Calculated properties

formula, space group, theory, unit cell volume (Z = 4) [Å³]
CsYbI₃, Pnma, r²SCAN+rVV10, 848.2